{"compound": "zircon scandium vanadate", "method": "DFT (r2SCAN)", "cell volume V (24 atoms) [Å³]": 281.2, "volume per atom [Å³]": 11.72}